Calculated properties

Ni3PdIn2 (P-6m2)
functional: PBEsol
lowest optical phonon at the zone centre (negative if imaginary): 11.06 cm⁻¹
resistivity from phonons at 300 K (in the basal plane): 45.35 μΩ cm
resistivity from phonons at 300 K (along c): 64.36 μΩ cm
electron-phonon coupling constant λ: 0.554
electrons' mean free path at 300 K: 2.842 nm

LiNiO2 (P-1)
functional: r2SCAN
density: 4.98 g/cm³
energy above competing phases: 44 meV/atom
cohesive energy: 4.49 eV/atom
states at Fermi level: 0.06 per eV per atom
measured: LiNiO2 (layered, R-3m): density = 4.7 g/cm³

RbS3Cl (R3m)
functional: SevenNet-l3i5 (machine-learned potential)
lowest optical phonon at the zone centre (negative if imaginary): 26.49 cm⁻¹

RbTaTe3 (P63/mmc)
functional: HSEsol
density: 6.12 g/cm³